Simulation summary

## BaScSb (P4/nmm)
r2SCAN+rVV10 results
calculated electronic band gap: 0.00 eV